The 193Ir Mössbauer spectrum of Nb5RhIr4 in P4/mmm was studied in r²SCAN, where its average Mössbauer isomer shift (IS) referenced to iridium metal equals 1.11 mm/s.
Mg5PdIn2Ga2 in P4/mbm was studied in r²SCAN, where its absolute value of the nuclear quadrupole coupling constant of indium equals 123 MHz, its highest NQR transition frequency for In equals 20.3 MHz, its main component V_zz of the EFG tensor at Ga equals 3.88 ×10²¹ V/m², its asymmetry parameter of the electric field gradient at Ga equals 0.52, its absolute value of the nuclear quadrupole coupling constant of gallium equals 16.0 MHz and its highest NQR transition frequency for Ga equals 8.37 MHz.